Calculated properties

With DFT-r2SCAN, we obtain for the (001) surface of Mg3Ga2Se6 [C2] a surface ionisation energy of 6.4 eV.
With DFT (LDA), we obtain for a (100) slab of RbMgAgTe₂ [I4̄m2] (6.7 Å film) a surface ionisation energy of 3.9 eV.
With r2SCAN+U, we obtain for a (001) slab of Ba₂W₃O₁₀ [C2/m] (top layer WO₂, then 2 O, from the bulk band edges) a surface ionisation energy of 6.1 eV.
Calculations on the (411) surface of Ca3Mg5F16 [P2/c] with r2SCAN+rVV10 yield a surface ionisation energy of 8.3 eV.
With r2SCAN+rVV10, we obtain for the (110) surface of chalcopyrite ZnSiP2 [I-42d] a surface ionisation energy of 5.8 eV.
With DFT-r2SCAN, we obtain for a (100) slab of BiAsS₃ [Pnma] a surface ionisation energy of 5.7 eV.
Calculations on a (103) slab of CuInGa₄Se₈ [P4̄2m] (top layer Se, then Se and Ga, from the bulk band edges) with r2SCAN+rVV10 yield a surface ionisation energy of 5.5 eV.
Calculations on a (101̄4) slab of AgIrF₆ [R3̄] (top layer F, then F, from the bulk band edges) with DFT-HSE06 yield a surface ionisation energy of 8.8 eV.
Calculations on a (010) slab of Cu₂ZnSnSe₂S₂ [Fmm2] (top layer Se, then 2 Cu, from the bulk band edges) with DFT-r2SCAN yield a surface ionisation energy of 5.5 eV.
Calculations on a (110) slab of In₃As₂Sb [Cmc2₁] (13.0 Å film) with DFT-r2SCAN yield a surface ionisation energy of 5.0 eV.
Calculations on the (111) surface of BaCuO2 [Cmcm] (ending in half a plane of Cu over O, from the bulk band edges) with DFT-HSE06 yield a surface ionisation energy of 5.8 eV.
With r2SCAN+rVV10, we obtain for a (201̄) slab of Cu₂CdGeTeSe₃ [Cm] (top layer Ge, then CdSe₂, from the bulk band edges) a surface ionisation energy of 5.1 eV.
Calculations on S(O) in a sheet of Sr₂ZnO₂I₂ (1 in 8) with HSEsol yield an ionisation energy of 6.0 eV.
Calculations on a (100) slab of Lu₂MgHfN₄ [I4/mmm] with DFT-r2SCAN yield a surface ionisation energy of 3.4 eV.
With DFT-r2SCAN, we obtain for a (100) slab of SrRuO₃ (monostrontium ruthenate) [P2₁/m] (top layer O, then Sr, from the bulk band edges) a surface ionisation energy of 4.4 eV.
With DFT-HSE06, we obtain for a (101̄1) slab of ZnIrF₆ [R3̄] (top layer half a layer of Zn, then F, from the bulk band edges) a surface ionisation energy of 8.8 eV.
Calculations on the (10-11) surface of ilmenite-type ZnGeO3 [R-3] (ending in O over Ge, from the bulk band edges) with DFT-HSE06 yield a surface ionisation energy of 9.2 eV.
With DFT-r2SCAN, we obtain for a (111̄) slab of MgPtAu₂O₄ [P2/m] (top layer 2 O, then MgPtAu₂, from the bulk band edges) a surface ionisation energy of 5.2 eV.
Calculations on a (110) slab of Sc₄GeO₈ [C2/m] (8.9 Å film) with DFT-HSE06 yield a surface ionisation energy of 6.4 eV.
Calculations on a (001) slab of AgCrHfS₄ [Imma] (top layer 2 S, then 2 Hf, from the bulk band edges) with DFT-r2SCAN yield a surface ionisation energy of 5.8 eV.
Calculations on the (010) surface of AgCdAlTe3 [Cm] (6.6 Å film) with DFT-PBEsol yield a surface ionisation energy of 5.2 eV.
With r2SCAN+rVV10, we obtain for the (011) surface of La6OsI10 [P-1] (ending in I over I (out of LaI), I, La (out of LaI), La and La, from the bulk band edges) a surface ionisation energy of 4.1 eV.
Calculations on a (001) slab of ordered CdTe₀.₂₅Se₀.₇₅ [Pmm2] (top layer half a layer of Cd, then 2 Se, from the bulk band edges) with DFT-HSE06 yield a surface ionisation energy of 5.7 eV.
Calculations on a (010) slab of SrSeO₃ (strontium selenite) [P2₁/m] (top layer O, then SrSeO, from the bulk band edges) with DFT-HSE06 yield a surface ionisation energy of 7.3 eV.
Calculations on a (001) slab of Ba₃Te₄O₁₁ [P1̄] (top layer O (out of BaO₃), then Te, BaO₂ (out of BaO₃) and O, from the bulk band edges) with DFT-r2SCAN yield a surface ionisation energy of 5.2 eV.
Calculations on the (010) surface of Ba3Zn2P4 [C2/m] (8.6 Å film) with DFT-r2SCAN yield a surface ionisation energy of 2.8 eV.
Calculations on a (001) slab of Zr₂FePdBi₂ [I4̄2d] (top layer Zr₂Bi₂, then FePd, from the bulk band edges) with DFT-HSE06 yield a surface ionisation energy of 4.1 eV.
Calculations on a (061) slab of Cs₃AlGe₂O₇ [C2/c] (top layer half a layer of O, then AlO (out of CsAlGe₂O₂), Cs, CsGe₂O (out of CsAlGe₂O₂), half a layer of O and CsO, from the bulk band edges) with DFT-HSE06 yield a surface ionisation energy of 6.4 eV.
Calculations on a (010) slab of Ga₃GeSbAs₂ [Imm2] with r2SCAN+rVV10 yield a surface ionisation energy of 4.9 eV.
Calculations on a (001) slab of ordered ZnSn₀.₅Ge₀.₅N₂ [I4̄] (top layer Sn (out of ZnSn), then 2 N, from the bulk band edges) with DFT-r2SCAN yield a surface ionisation energy of 5.3 eV.
With DFT-HSE06, we obtain for a sheet of HBiSe₂O₆ (remark: doubtful) an ionisation energy of 7.0 eV.
Calculations on a (0001) slab of trigonal yttrium oxide sulfide (top layer O, then Y, from the bulk band edges) with DFT-HSE06 yield a surface ionisation energy of 5.9 eV.